DFT results

loellingite iron diarsenide | r2SCAN + SOC (remark: The undoped crystal's own electrons and holes change the coefficient by 10 μV/K or more up to 10¹⁹ per cm³ at 600 K and up to 10²⁰ at 900 K, and the second set's often at heavier doping and lower temperature too. Those values, of which some even have their sign reversed, hang on the gap, and on giving electrons and holes the same relaxation time. r2SCAN usually makes a gap too narrow. HSE06 gives these bands a gap of 1.29 eV) | undoped conductivity over relaxation time (300 K): 0.00041 ×10¹⁸ per Ω m s | undoped conductivity over relaxation time (600 K): 0.15 ×10¹⁸ per Ω m s | undoped conductivity over relaxation time (900 K): 1.3 ×10¹⁸ per Ω m s
Sr2ZnSbN in P21/m | r2SCAN | rms displacement along one axis (Sb, 0 K): 3.9 pm | rms displacement along one axis (Sb, 300 K): 9.2 pm
ZrSnO₄ in I4̄m2, no. 119 | MN15 | computed smallest direct gap: 7.046 eV
MgRh₂P in Cmcm, no. 63 | r2SCAN | volume: 14.2 Å³/atom
Hg₂ZnSe₃ (010) in Cc, no. 9, terminated by Se over HgZnSe | r2SCAN+rVV10 | tensile surface stress averaged over directions: 0.5 N/m
Li2BaCu2P2 in R-3m | r2SCAN | colour CIELAB (L*): 64 | colour CIELAB (a*): -2 | colour CIELAB (b*): 3 | colour CIELAB (C*): 3
Au₄InSb in P2/c, no. 13 | r2SCAN | reflectance (450 nm): 64 % | reflectance (550 nm): 73 % | reflectance (633 nm): 74 % | reflectance (650 nm): 74 %
Co₂As₂O₇ (cobalt(II) pyroarsenate) in Cm, no. 8 | HSE06 | computed least direct gap: 3.82 eV
Rb₃NbO₄ in I4̄2m, no. 121, +3% equibiaxial strain in (100) | DD-r2SCANH | computed band gap: 6.68 eV
rock-salt MgO(100)/rhombohedral Sr₂NI(0001) stack | r2SCAN+rVV10 | work of separation: 0.185 J/m² | shortest distance across: 3.37 Å | interface dipole: 0.216 eV
C18H14I2N2O2 in P-1 | r2SCAN+rVV10 | electrons per atom (filled shells, N 2p): 3.6 | band centre from the valence band top (filled shells, N 2p): -4.80 eV | electrons per atom (filled shells, I 5p): 4.9 | band centre from the valence band top (filled shells, I 5p): -2.09 eV
6R-calcium disilicide | HSE06 + SOC | undoped Seebeck coefficient (a, 300 K): -17 μV/K | undoped Seebeck coefficient (a, 600 K): -34 μV/K | undoped Seebeck coefficient (a, 900 K): -47 μV/K | undoped Seebeck coefficient (c, 300 K): 8 μV/K | undoped Seebeck coefficient (c, 600 K): 16 μV/K | undoped Seebeck coefficient (c, 900 K): 24 μV/K
LaScSeS₂ in Pnma, no. 62 | HSE06 | computed band gap: 2.54 eV
FeRhIrPd in P4mm, no. 99 | r2SCAN | mean Bader basin volume (Fe): 10.0 Å³ | mean Bader basin volume (Rh): 14.1 Å³ | mean Bader basin volume (Ir): 15.9 Å³ | mean Bader basin volume (Pd): 15.5 Å³
Zn₂Ti₃O₈ in P6₃mc, no. 186 | r2SCAN | refractive indices for light polarised (across c): 2.412 | refractive indices for light polarised (along c): 2.027
orthorhombic tritantalum pentanitride, at a temperature of 300 K | r2SCAN | lattice thermal conductivity: 14 W/(m K) | isotopically pure lattice thermal conductivity: 14 W/(m K) | lattice thermal conductivity in 100 nm grains: 7.4 W/(m K) | lattice thermal diffusivity: 5.9 mm²/s | isochoric heat capacity: 2.34 MJ/(m³ K) | heat capacity weighted anharmonic linewidth percent of frequency: 1.9
In0.1875Al0.8125N/In0.1875Ga0.8125N on GaN(0001) | HSE06 + SOC | electron barrier from the first layer into the second: -0.863 eV | computed first layer's gap: 3.668 eV | computed second layer's gap: 2.385 eV
Ti₆C₃O₂ in C2/m, no. 12 | r2SCAN | states at the Fermi level: 0.31 per eV per atom
NiPt₁₂Cu₃ in P4/mmm, no. 123 | r2SCAN | computed band gap with spin-orbit coupling: 0.00 eV
K7Ta(SO4)6 in R-3 | r2SCAN | energy of formation: -1.99 eV/atom
SrSbS₂F in P4/nmm, no. 129 | r2SCAN+rVV10 | exfoliation energy: 28.5 meV/Å² | exfoliation energy: 45 meV/atom | layer ionisation energy: 5.10 eV | layer electron affinity: 4.60 eV
Ti5TaCo4 in P4/mmm | r2SCAN | mean interband ε2 from 800 to 2500 nm: 32
Re4Si7 in Cm | r2SCANh | computed band gap: 0.38 eV; vs lab value: ReSi1.75 (alloy, triclinic, P1): band gap = 0.15 eV (298 K, indirect, optical measurements)
CdI2-type magnesium diiodide (101̄0), terminated by I over Mg, from the bulk band edges | r2SCAN+rVV10 | surface electron affinity: 2.87 eV